DFT results

With r²SCAN, we obtain for Hf3Au5 (#123) a total spin moment (SOC included) of 0.00 μB per formula unit.

With r²SCAN, we obtain for Ti12NbSn3 (#47) a total spin moment (SOC included) of 5.60 μB per formula unit.

Calculations on SrAu3Sc4O12 (Im-3) with r²SCAN yield a total spin moment (SOC included) of 0.90 μB per formula unit.

With r²SCAN+U, we obtain for Ba4YPu3O12 (#2) a total spin moment (SOC included) of 2.83 μB per formula unit.

Calculations on Hf3Ti3Sn (#176) with r²SCAN yield a total spin moment (SOC included) of 0.20 μB per formula unit.

Calculations on Sc7Ni2Te2 (#44) with r²SCAN yield a total spin moment (SOC included) of 0.79 μB per formula unit.

With r²SCAN, we obtain for Ti3Ta4W2 (#2) a total spin moment (SOC included) of 1.58 μB per formula unit.

Calculations on Hf2RuAl3 (#194) with r²SCAN yield a total spin moment (SOC included) of 0.46 μB per formula unit.